When N on O's site in InSbO4 (P21/c) (site 4e at 0.36 0.71 0.67) is calculated with r2SCAN with HSE06 band edges (remark: further charges may be stable), the ZPL position for hole capture by a center of charge -1 is 2.32 eV, the reorganisation energy λ for hole capture by a centre of charge -1 is 0.97 eV, the average phonon energy ⟨ħω⟩ for hole trapping at a defect of charge -1 is 49 meV, the lower bound on the Huang–Rhys factor S for hole capture in charge state -1 is 19.7, the classical activation energy for non-radiative capture of a hole by the defect with charge -1 is 0.47 eV and the peak photon energy emitted if hole capture by the -1 charge state is radiative is 1.35 eV.